Calculated properties

AgGe2SbTe4 (No. 42) was studied in r²SCAN+rVV10, where its main component Vzz of the EFG tensor at Ag equals -2.28 ×10²¹ V/m², its ηQ(Ag) equals 0.41, its main component Vzz of the EFG tensor at Ge equals 2.56 ×10²¹ V/m², its ηQ(Ge) equals 0.73, its abs(CQ) for Ge equals 12.1 MHz and its highest Ge NQR frequency equals 1.93 MHz.
Within r²SCAN+rVV10, C4H4N2OS (No. 14) is found to have a main component Vzz of the EFG tensor at O of -12.4 ×10²¹ V/m², a ηQ(O) of 0.74, an abs(CQ) for O of 7.69 MHz, a highest O NQR frequency of 2.13 MHz, a main component Vzz of the EFG tensor at S of 18.7 ×10²¹ V/m² and a ηQ(S) of 0.89.
CaLa4As5 (No. 71) was studied in r²SCAN+rVV10, where its main component Vzz of the EFG tensor at Ca equals -0.29 ×10²¹ V/m², its ηQ(Ca) equals 0.86, its abs(CQ) for Ca equals 0.287 MHz and its highest Ca NQR frequency equals 0.057 MHz.
Within r2SCAN, Mg2AgZnGa (No. 11) is found to have a main component Vzz of the EFG tensor at Ag of 4.32 ×10²¹ V/m², a ηQ(Ag) of 0.77, a main component Vzz of the EFG tensor at Zn of 5.11 ×10²¹ V/m², a ηQ(Zn) of 0.30, an abs(CQ) for Zn of 15.1 MHz and a highest Zn NQR frequency of 4.44 MHz.